Simulation summary

| Crystal | Space group | Functional | Result |
|---|---|---|---|
| yellow-phase RbSnI$_3$ | - | r2SCAN+rVV10 | m$_e$* (DOS) 1.5 m₀; electron effective density of states (Nc) at 300 K 4.6e+19 cm^-3; energy distance from the lowest conduction band to the next 0.00 eV; hole effective mass 0.94 m₀; density of states effective mass of holes 1.5 m₀; valence-band effective DOS at 300 K 4.6e+19 cm^-3 |
| TlAg$_2$CaCl$_8$ | P2/m, monoclinic | r2SCAN+rVV10 | m$_e$* (DOS) 6.9 m₀; electron effective density of states (Nc) at 300 K 4.5e+20 cm^-3; energy separation to the next conduction band of the same spin 1.04 eV; hole effective mass 3.0 m₀; density of states effective mass of holes 6.3 m₀; valence-band effective DOS at 300 K 4e+20 cm^-3 |
| GeOCl$_2$ | Pnna, orthorhombic | r2SCAN+rVV10 | m$_e$* (DOS) 0.70 m₀; electron effective density of states (Nc) at 300 K 1.5e+19 cm^-3; energy distance from the lowest conduction band to the next 0.19 eV; hole effective mass 11 m₀; density of states effective mass of holes 18 m₀; valence-band effective DOS at 300 K 1.9e+21 cm^-3 |
| CsScVI$_6$ | P312, trigonal | r2SCAN+U+rVV10 | m$_e$* (DOS) 4.9 m₀; electron effective density of states (Nc) at 300 K 2.7e+20 cm^-3; energy separation to the next conduction band of the same spin 0.02 eV; energy separation to the opposite-spin conduction band minimum 0.05 eV; hole effective mass 23 m₀; density of states effective mass of holes 9.3 m₀ |